Simulation summary

r2SCAN+U run on Rb2NaMnO4 [P2_1/m] finished: elastic stiffness constant C11 = 56.6 GPa, elastic stiffness constant C12 = 5.4 GPa, elastic stiffness constant C13 = 30.2 GPa, elastic stiffness constant C22 = 74.5 GPa, elastic stiffness constant C23 = 23.6 GPa, elastic stiffness constant C33 = 78.1 GPa